Compound	Space group	Theory	Remark	Highest-frequency Γ mode without LO–TO splitting [cm-1]
Sr3Fe2(SeO3)6	R-3c	r2SCAN+U	without LO-TO splitting	863